DFT results

AgF (P63/mmc) was studied in DFT-r2SCAN, where its electron density of states mass equals 0.43 m_e, its effective density of conduction states at 300 K equals 7.2e+18 per cm³, its hole mass equals 2.0 m_e, its hole density of states mass equals 9.0 m_e, its effective density of valence states at 300 K equals 6.8e+20 per cm³ and its distance to the next valence band equals 0.00 eV.

Within r2SCAN+U, Sr3MnSn2O9 (P-3m1) is found to have an electron density of states mass of 0.64 m_e, an effective density of conduction states at 300 K of 1.3e+19 per cm³, a distance to the next conduction band of its spin of 0.51 eV, a hole mass of 2.0 m_e, a hole density of states mass of 4.9 m_e and an effective density of valence states at 300 K of 2.7e+20 per cm³.

Cs3NpCl6 (C2/m) was studied in r2SCAN+rVV10, where its electron density of states mass equals 16 m_e, its effective density of conduction states at 300 K equals 1.7e+21 per cm³, its distance to the next conduction band of its spin equals 0.11 eV, its distance to the conduction bottom of the other spin equals 0.66 eV, its hole density of states mass equals 16 m_e and its effective density of valence states at 300 K equals 1.6e+21 per cm³.

Within r2SCAN+rVV10, TcBr2 (C2/m) is found to have an electron density of states mass of 1.3 m_e, an effective density of conduction states at 300 K of 3.6e+19 per cm³, a distance to the next conduction band of 0.45 eV, a hole mass of 4.0 m_e, a hole density of states mass of 9.8 m_e and an effective density of valence states at 300 K of 7.7e+20 per cm³.

Within r2SCAN+rVV10, C12H23PSe (P-1) is found to have an electron density of states mass of 2.7 m_e, an effective density of conduction states at 300 K of 1.1e+20 per cm³, a distance to the next conduction band of 0.01 eV, a hole mass of 25 m_e, a hole density of states mass of 15 m_e and an effective density of valence states at 300 K of 1.4e+21 per cm³.

RbK2Cu3Sb2 (R-3m) was studied in r2SCAN+rVV10, where its electron density of states mass equals 0.53 m_e, its effective density of conduction states at 300 K equals 9.8e+18 per cm³, its distance to the next conduction band equals 0.65 eV, its hole mass equals 0.85 m_e, its hole density of states mass equals 4.7 m_e and its effective density of valence states at 300 K equals 2.5e+20 per cm³.

C16H12Cl2O3 (Cc) was studied in r2SCAN+rVV10, where its electron density of states mass equals 11 m_e, its effective density of conduction states at 300 K equals 9.2e+20 per cm³, its distance to the next conduction band equals 0.00 eV, its hole density of states mass equals 15 m_e, its effective density of valence states at 300 K equals 1.5e+21 per cm³ and its distance to the next valence band equals 0.00 eV.

Within r2SCAN+U, BiMg2CrO6 (Cmcm) is found to have an electron density of states mass of 1.8 m_e, an effective density of conduction states at 300 K of 6e+19 per cm³, a distance to the next conduction band of its spin of 0.22 eV, a distance to the conduction bottom of the other spin of 0.90 eV, a hole mass of 3.0 m_e and a hole density of states mass of 2.3 m_e.

AgCdScCl6 (P-31c) was studied in r2SCAN+rVV10, where its electron density of states mass equals 10 m_e, its effective density of conduction states at 300 K equals 8e+20 per cm³, its distance to the next conduction band equals 0.00 eV, its hole mass equals 2.5 m_e, its hole density of states mass equals 7.5 m_e and its effective density of valence states at 300 K equals 5.2e+20 per cm³.

CsLiUF8 (I-4) was studied in DFT-r2SCAN, where its electron density of states mass equals 29 m_e, its effective density of conduction states at 300 K equals 3.9e+21 per cm³, its distance to the next conduction band equals 0.07 eV, its hole mass equals 13 m_e, its hole density of states mass equals 13 m_e and its effective density of valence states at 300 K equals 1.2e+21 per cm³.

Within DFT-r2SCAN, SrY2H8 (Immm) is found to have an electron density of states mass of 2.0 m_e, an effective density of conduction states at 300 K of 7.1e+19 per cm³, a distance to the next conduction band of 1.55 eV, a hole mass of 0.26 m_e, a hole density of states mass of 0.46 m_e and an effective density of valence states at 300 K of 7.7e+18 per cm³.

BaPtS3 (P63/mmc) was studied in DFT-r2SCAN, where its electron density of states mass equals 1.5 m_e, its effective density of conduction states at 300 K equals 4.6e+19 per cm³, its distance to the next conduction band equals 0.31 eV, its hole mass equals 1.3 m_e, its hole density of states mass equals 1.6 m_e and its effective density of valence states at 300 K equals 5.3e+19 per cm³.

CuCr2(P2O7)2 (P21/c) was studied in r2SCAN+U, where its electron density of states mass equals 26 m_e, its effective density of conduction states at 300 K equals 3.3e+21 per cm³, its distance to the next conduction band of its spin equals 0.00 eV, its hole mass equals 7.8 m_e, its hole density of states mass equals 12 m_e and its effective density of valence states at 300 K equals 9.9e+20 per cm³.

NbCl4F (P-1) was studied in r2SCAN+rVV10, where its electron density of states mass equals 7.9 m_e, its effective density of conduction states at 300 K equals 5.6e+20 per cm³, its distance to the next conduction band equals 0.05 eV, its hole mass equals 9.9 m_e, its hole density of states mass equals 13 m_e and its effective density of valence states at 300 K equals 1.1e+21 per cm³.

Within r2SCAN+U, CuNi2Ge4O12 (P-1) is found to have an electron density of states mass of 10 m_e, an effective density of conduction states at 300 K of 8.3e+20 per cm³, a distance to the next conduction band of its spin of 0.05 eV, a hole mass of 17 m_e, a hole density of states mass of 18 m_e and an effective density of valence states at 300 K of 1.9e+21 per cm³.

C9H10ClNO3S (P-1) was studied in r2SCAN+rVV10, where its electron density of states mass equals 5.9 m_e, its effective density of conduction states at 300 K equals 3.6e+20 per cm³, its distance to the next conduction band equals 0.19 eV, its hole mass equals 5.9 m_e, its hole density of states mass equals 8.1 m_e and its effective density of valence states at 300 K equals 5.7e+20 per cm³.

Within r2SCAN+rVV10, HoTmAg2Te4 (Cmm2) is found to have an electron density of states mass of 0.89 m_e, an effective density of conduction states at 300 K of 2.1e+19 per cm³, a distance to the next conduction band of 0.07 eV, a hole mass of 0.43 m_e, a hole density of states mass of 0.42 m_e and an effective density of valence states at 300 K of 6.7e+18 per cm³.

Ti3Pt4Bi2Sb2 (I-42m) was studied in DFT-r2SCAN, where its electron density of states mass equals 0.59 m_e, its effective density of conduction states at 300 K equals 1.1e+19 per cm³, its distance to the next conduction band equals 0.04 eV, its hole mass equals 0.62 m_e, its hole density of states mass equals 1.9 m_e and its effective density of valence states at 300 K equals 6.4e+19 per cm³.

RbLaCdS3 (Cmcm) was studied in r2SCAN+rVV10, where its electron density of states mass equals 0.36 m_e, its effective density of conduction states at 300 K equals 5.4e+18 per cm³, its distance to the next conduction band equals 0.45 eV, its hole mass equals 2.7 m_e, its hole density of states mass equals 6.0 m_e and its effective density of valence states at 300 K equals 3.7e+20 per cm³.

Within r2SCAN+rVV10, Fr2HgPdCl6 (I4/mmm) is found to have an electron density of states mass of 2.2 m_e, an effective density of conduction states at 300 K of 8.3e+19 per cm³, a distance to the next conduction band of 1.79 eV, a hole mass of 1.1 m_e, a hole density of states mass of 2.3 m_e and an effective density of valence states at 300 K of 8.6e+19 per cm³.

Within r2SCAN+rVV10, C4H5N3O2 (P21/c) is found to have an electron density of states mass of 4.1 m_e, an effective density of conduction states at 300 K of 2.1e+20 per cm³, a distance to the next conduction band of 0.00 eV, a hole mass of 8.0 m_e, a hole density of states mass of 9.9 m_e and an effective density of valence states at 300 K of 7.8e+20 per cm³.

Within DFT-r2SCAN, YScGe2O7 (C2) is found to have an electron density of states mass of 0.49 m_e, an effective density of conduction states at 300 K of 8.7e+18 per cm³, a distance to the next conduction band of 0.81 eV, a hole mass of 2.6 m_e, a hole density of states mass of 4.1 m_e and an effective density of valence states at 300 K of 2.1e+20 per cm³.

Na2PuAlH8 (P2/m) was studied in DFT-r2SCAN, where its electron density of states mass equals 0.98 m_e, its effective density of conduction states at 300 K equals 2.4e+19 per cm³, its distance to the next conduction band of its spin equals 0.22 eV, its hole mass equals 2.5 m_e, its hole density of states mass equals 5.5 m_e and its effective density of valence states at 300 K equals 3.2e+20 per cm³.

RbTl2UCl6 (R3) was studied in r2SCAN+U, where its electron density of states mass equals 2.6 m_e, its effective density of conduction states at 300 K equals 1.1e+20 per cm³, its distance to the next conduction band of its spin equals 0.14 eV, its distance to the conduction bottom of the other spin equals 0.04 eV, its hole density of states mass equals 23 m_e and its effective density of valence states at 300 K equals 2.8e+21 per cm³.